Calculated properties

DFT-r2SCAN predicts that triclinic vanadium molybdenum telluride (V₂MoTe₆) (P1̄) (remark: doubtful; another spin order may be lower) has a total magnetic moment per formula unit of 1.68 μB.
r2SCAN+rVV10 gives trigonal Tl₂Sb₂S (P31m) a magnetic moment of 0.00 μB per formula unit.